{"compound": "Na2CuSbS4", "space_group": "I-42m", "method": "HSE06", "computed band gap [eV]": 1.96}
{"compound": "NaLiSn2I6", "space_group": "R3", "method": "r²SCAN+rVV10", "computed band gap [eV]": 1.76}
{"compound": "Na8CdIn6TiS16", "space_group": "P2/m", "method": "HSE06", "computed band gap [eV]": 1.60}
{"compound": "Mn2Cl3F", "space_group": "C2/m", "method": "HSE06", "computed band gap [eV]": 4.94}
{"compound": "Ni5AgSe", "space_group": "P4/mmm", "method": "HISS", "computed band gap [eV]": 0.00}
{"compound": "FePtAl2", "space_group": "P4/mmm", "system": "ISPIN = 1", "method": "r²SCAN", "computed band gap [eV]": 0.00}
{"compound": "NaRuO2F2", "space_group": "I-42m", "method": "r²SCAN", "computed band gap [eV]": 0.36}
{"compound": "Cd7S2Se2Te3", "space_group": "R3m", "system": "cell parameters taken from Hg7S2Se2Te3", "method": "PBEsol+D3(BJ)", "remark": "doubtful: so small a gap may close between the k-points", "computed band gap [eV]": 0.04}
{"compound": "TiNi4", "space_group": "I4/m", "system": "(110) surface, 7.9 Å film", "method": "HSE12s", "computed band gap [eV]": 0.00}
{"compound": "Na4Sc3AlS8", "space_group": "R-3m", "method": "HSE06", "computed band gap [eV]": 2.44}
{"compound": "paratellurite (tellurium dioxide)", "method": "HSE06", "computed band gap [eV]": 4.16, "measured": "optical gap = 3.5 eV"}
{"compound": "zircon-type ytterbium arsenate", "method": "HSE06", "computed band gap [eV]": 5.02}
{"compound": "SrBi2S4", "space_group": "Cmcm", "method": "HSE06+D3(BJ)", "computed band gap [eV]": 1.58}
{"compound": "COTe", "space_group": "R3m", "method": "vdW-DF3-opt1", "computed band gap [eV]": 2.53}
{"compound": "KMoH2Br8", "space_group": "P-1", "method": "HSE06", "computed band gap [eV]": 1.12}
{"compound": "ScSb3SeTe5", "space_group": "R3m", "method": "B3LYP", "computed band gap [eV]": 0.85}